Calculated properties

Ti₂La₂SiO₉ (space group C2/m), magnesium atom occupying a lanthanum lattice site, 4i position, fractional coordinates 0.11, 0, 0.69
functional: DD-RSH-CAM
remark: further charges may be stable
acceptor level (0/-) above Ev: 1.65 eV
acceptor level (0/-) below Ec: 3.89 eV

CdAg₂SiTeSe₃ (space group Cm), fluorine atom occupying a tellurium lattice site
functional: HSE06
donor level (+/0) above Ev: 1.19 eV
donor level (+/0) below Ec: 0.02 eV

TeSe₅ (space group C2), antimony atom occupying a selenium lattice site, 2b site (0, 0.95, 0.5)
functional: r2SCAN+rVV10 with HSE06 band edges
acceptor level (0/-) above Ev: 0.02 eV
acceptor level (0/-) below Ec: 1.36 eV

polar orthorhombic HfO₂ (space group Pca2₁), native oxygen interstitial
functional: HSE06
transition level (0/2-) above Ev: 2.36 eV
transition level (0/2-) below Ec: 3.73 eV

MgSiO₃ (space group Pbca), aluminum atom occupying a silicon lattice site, 8c (0.2, 0.03, 0.84)
functional: HSE06
acceptor level (0/-) above Ev: 1.37 eV
acceptor level (0/-) below Ec: 5.39 eV

SnAg₂SeS₂ (space group Cmc2₁), nitrogen atom occupying a sulfur lattice site
functional: HSE06
donor level (+/0) above Ev: 0.32 eV
donor level (+/0) below Ec: 0.73 eV
acceptor level (0/-) above Ev: 0.63 eV
acceptor level (0/-) below Ec: 0.42 eV

Si-I, complex formed by indium on a lattice site and boron on a lattice site
functional: HSE06
acceptor level (0/-) above Ev: 0.22 eV
acceptor level (0/-) below Ec: 0.92 eV
double acceptor level (-/2-) above Ev: 0.60 eV
double acceptor level (-/2-) below Ec: 0.54 eV

W2Se3S (space group P-6m2), S vacancy
functional: r2SCAN+rVV10 with HSE06 band edges
acceptor level (0/-) above Ev: 0.81 eV
acceptor level (0/-) below Ec: 0.11 eV

MgAg₂GeO₄ (space group I4̄), lithium atom occupying a magnesium lattice site
functional: r2SCAN with HSE06 band edges
remark: further charges may be stable
acceptor level (0/-) above Ev: 1.01 eV
acceptor level (0/-) below Ec: 0.97 eV

CaAl₂O₇B₂ (space group R3̄c), aluminum antisite on the calcium site
functional: r2SCAN with HSE06 band edges
donor level (+/0) above Ev: 5.15 eV
donor level (+/0) below Ec: 1.44 eV
acceptor level (0/-) above Ev: 5.77 eV
acceptor level (0/-) below Ec: 0.82 eV

zinc blende SiGe (space group F4̄3m), complex formed by a vacancy on the silicon sublattice and a vacancy on the germanium sublattice, alloy in an ordered configuration
functional: HSE06
remark: v_Ge–v_Si can rearrange into a lower defect
double acceptor level (-/2-) above Ev: 0.67 eV
double acceptor level (-/2-) below Ec: 0.43 eV
triple acceptor level (2-/3-) above Ev: 1.04 eV
triple acceptor level (2-/3-) below Ec: 0.06 eV

SrY2O4 (space group Cmcm), Mn on Y's site
functional: HSE06
donor level (+/0) above Ev: 1.36 eV
donor level (+/0) below Ec: 3.34 eV
acceptor level (0/-) above Ev: 2.57 eV
acceptor level (0/-) below Ec: 2.13 eV

Bi₆HfO₁₆P₂ (space group C2), iron atom occupying a hafnium lattice site
functional: r2SCAN with HSE06 band edges
remark: further charges may be stable
acceptor level (0/-) above Ev: 1.41 eV
acceptor level (0/-) below Ec: 2.70 eV
double acceptor level (-/2-) above Ev: 3.27 eV

Ba₃AlB₃O₉ (space group R3̄), potassium atom occupying a barium lattice site
functional: r2SCAN with HSE06 band edges
remark: further charges may be stable
acceptor level (0/-) above Ev: 1.35 eV
acceptor level (0/-) below Ec: 4.99 eV

a-La₄₀O₆₀, vacancy on the oxygen site, site-averaged
functional: HSE06
remark: this method failed its lab check; a learned potential made the glass
double donor level (2+/+) above Ev: 3.59 eV
double donor level (2+/+) below Ec: 1.16 eV
donor level (+/0) above Ev: 4.07 eV
donor level (+/0) below Ec: 0.69 eV
acceptor level (0/-) above Ev: 4.15 eV

AlYTeO₆ (space group P3̄1c), aluminum antisite on the tellurium site
functional: HSE06
transition level (0/2-) above Ev: 1.95 eV
transition level (0/2-) below Ec: 3.69 eV
triple acceptor level (2-/3-) above Ev: 2.45 eV
triple acceptor level (2-/3-) below Ec: 3.19 eV